Calculated properties

HSE06 with spin–orbit coupling gives holes in Sr2FeH6 in Fm-3m (remark: The holes are so heavy that they may hop rather than move in bands, which the calculation assumes) a Seebeck coefficient S at room temperature and doping concentration 1e+18 cm⁻³ of 849 uV/K, a Seebeck coefficient S at room temperature and doping concentration 1e+19 cm⁻³ of 651 uV/K, a Seebeck coefficient S at room temperature and doping concentration 1e+20 cm⁻³ of 453 uV/K and a Seebeck coefficient S at room temperature and doping concentration 1e+21 cm⁻³ of 259 uV/K.